Simulation summary

Crystal; Symmetry; Functional; Remark; Total spin moment [μB per formula unit]
Na2Ti3O7; #11; HSE06; -; 0.00
MnWB2; Amm2; r2SCAN+rVV10; other calculations of this phase find no net moment; 2.37
GdB6; #221; PBE+D3; in its own antiferromagnetic order; 0.00
Ag2ZnSnS4; I-42m; r2SCAN; -; 0.00
CuTa16Mo7O48; P1; r2SCAN+U; the magnetic order is undecided; 3.00
Cr2SiO4; #70; vdW-DF-cx; in its own antiferromagnetic order; 0.00
ZnNiCrO4; Imma; r2SCAN+U; -; 4.00
Cs2Ba2NpO6; C2/m; r2SCAN+U; -; 1.00
CeIr2Ga2; #139; PBEsol; another spin order may be lower; 0.60
bixbyite Sc2O3; -; r2SCAN; -; 0.00
Heusler TaCo2Ga; -; WC; -; 1.96
Sr2CoZnO2S2; P3m1; LDA; other calculations of this phase find no net moment; 2.98
CeBiMg2Mo6O24; #4; r2SCAN; the magnetic order is undecided; 1.00
Co2AlCu; #99; LDA; another spin order may be lower; 2.40
Heusler Co2FeIn; Fm-3m; PBEsol+SOC; -; 5.11
InOBr; Pmmn; HSE06+D3; -; 0.00